Ba3Sr2Ga2 (C2/m, No. 12) by r²SCAN (remark: metallic, and in good metals electrons carry most of the heat) -> ratio of bulk modulus to shear modulus 1.81, longitudinal sound velocity v_L 2.60 km/s, shear-wave speed c_s 1.46 km/s, mean sound velocity v_m 1.63 km/s, Θ_D 137 K, lower limit of lattice thermal conductivity 0.24 W/m·K